First-principles data

Formula, Symmetry, Theory, Result
Sn3PtCa2, "Fmmm, orthorhombic", r2SCAN, Re(ε) at 633 nm 3.2; ε2 at 633 nm 25
CoPaPN, "P4/nmm, tetragonal", r2SCAN, V/N 14.2 A^3/atom